Simulation summary

Q: What does r2SCAN give for Ti₂NiPdSn₂ intermetallic (Pm, monoclinic)?
A: The C44 is 62.0 GPa, the C55 is 61.0 GPa, the C66 is 62.8 GPa, the C15 is -5.4 GPa, the C25 is 5.8 GPa and the C35 is 0.4 GPa.